Simulation summary

DFT (LDA) gives CrRh3 (space group Pm-3m) an electronic density of states near the Fermi level (within about 0.2 eV) of 0.980 states/eV per atom, an average Fermi velocity of 4.746 10⁵ m/s, a spin polarization ratio near the Fermi energy of 37.86 % and a maximum local spin moment of 1.808 μB.

DFT-r2SCAN predicts that Nb2SeSBr2 (space group Imm2) has an electron effective mass m* of 1.60 m0.

DFT-r2SCAN predicts that PbB2HfO6 (space group R-3) has a C13 of 84.53 GPa, a C33 of 112.5 GPa, a C44 of 37.05 GPa, a VRH Poisson's ratio of 0.313, a polycrystalline longitudinal sound velocity of 5.210 km/s and a polycrystalline shear wave velocity of 2.720 km/s.

DFT-r2SCAN gives Ca3GaSi3 (space group Imm2) a Re ε_r at 633 nm wavelength of 7.7 and an imaginary permittivity ε″ at 633 nm of 6.8.

DFT-r2SCAN gives Zr3Rh2Pd (space group P4/mmm) a bulk modulus B of 164 GPa.

DFT-HSE06 predicts that Nb2NiRuSn2 (space group I-42d) has a calculated min. direct gap of 0.88 eV, a calculated electronic band gap E_g with SOC included of 0.57 eV and a calculated minimum vertical band gap in the presence of SOC of 0.87 eV.

r2SCAN+U gives KTlUBr6 (space group P-31c) a formation energy relative to the convex hull of 26 meV atom⁻¹ and a calculated density of 4.37 g cm⁻³.

DFT-r2SCAN predicts that Cu2O (space group I41/amd) has a copper phonon band centre of 147 cm-1 and an oxygen phonon band centre of 431 cm-1.

DFT-r2SCAN gives Ni2PdP (space group Cmcm) a reflectivity at 450 nm of 46 %, a reflectivity at 550 nm of 50 %, a reflectivity at 633 nm of 57 % and a reflectivity at 650 nm of 58 %.

DFT (LDA) predicts that AgInBi (space group R3m) (remark: doubtful: it includes the strain energy of another functional's geometry) has a formation energy from the elements of 0.15 eV per atom.

DFT-r2SCAN gives the (101) surface of Zr2Zn (space group I4/mmm) (ending in Zr over Zn) a direction-averaged surface stress (tensile positive) of 3.1 N/m.

DFT-r2SCAN gives BiRhO3 (space group C2/m) a volume of 13.2 Å^3/atom.